Task: estimate the rev-vdW-DF2 result for monoclinic PdSiS4 [P2/m].
Answer: mean Si-site bond distance (CN = 6) 2.323 Å